| Formula | Symmetry | Functional | SC transition temperature (mu star = 0.10) [K] | SC transition temperature (mu star = 0.16) [K] |
|---|---|---|---|---|
| Zr4C3N | Pm-3m | DFT (r2SCAN) | 1.1 | 0.10 |
| Sc₃Ir₂PdSn₃ | P6̄2m | DFT (r2SCAN) | 0.00 | 0.00 |
| Zr2S | Pnnm | DFT (PBEsol) | 0.69 | 0.00 |
| Sr₂IrPt₃Al₄ | P4̄m2 | PBEsol + spin-orbit coupling | 0.16 | 0.00 |
| δ-YH₂ | Fm3̄m | DFT (r2SCAN) | 0.15 | 0.00 |
| YAgSn | P6₃mc | DFT (r2SCAN) | 0.00 | 0.00 |
| Ca2Pt3CuSi4 | P-4m2 | DFT (r2SCAN) | 2.1 | 0.78 |
| LuAgSn | P-62m | PBEsol + spin-orbit coupling | 0.00 | 0.00 |
| Zr₂Ti₂C₃ | C2/m | DFT (r2SCAN) | 0.00 | 0.00 |
| L12 YPt₃ | Pm3̄m | PBEsol + spin-orbit coupling | 0.00 | 0.00 |
| Mg₂PtSi | P6₃/mmc | DFT (r2SCAN) | 0.00 | 0.00 |
| CaAu | Cmcm | DFT (r2SCAN) | 0.14 | 0.00 |
| V₆SnSb | Pm3̄ | DFT (r2SCAN) | 15 | 10 |
| YNiGa₅ | P4/mmm | DFT (r2SCAN) | 1.5 | 0.40 |
| ThRh₂ | P6₃/mmc | DFT (r2SCAN) | 0.00 | 0.00 |